Cs2TeO2F4 (I4/mmm, No. 139) by SevenNet-l3i5 (machine-learned potential) → Poisson's ratio (Hill average) 0.336, longitudinal speed of sound in a polycrystal 2.248 km/s, transverse speed of sound in a polycrystal 1.117 km/s, elastic Debye temperature 131.3 K
V7Ag (Im-3m, No. 229) by DFT-PBEsol → Poisson's ratio (Hill average) 0.356, longitudinal speed of sound in a polycrystal 6.173 km/s, transverse speed of sound in a polycrystal 2.918 km/s, elastic Debye temperature 412.0 K
Cr7Ge (Pm-3, No. 200) by DFT-PBEsol → Poisson's ratio (Hill average) 0.305, longitudinal speed of sound in a polycrystal 7.276 km/s, transverse speed of sound in a polycrystal 3.857 km/s, elastic Debye temperature 568.6 K
Ba2HgMoO6 (Fm-3m) by vdW-DF3-opt1 → Poisson's ratio (Hill average) 0.376, longitudinal speed of sound in a polycrystal 4.843 km/s, transverse speed of sound in a polycrystal 2.158 km/s, elastic Debye temperature 294.0 K
BaCaMo2N2 (P-4m2, No. 115) by DFT-PBEsol → Poisson's ratio (Hill average) 0.304, longitudinal speed of sound in a polycrystal 5.228 km/s, transverse speed of sound in a polycrystal 2.776 km/s, elastic Debye temperature 349.0 K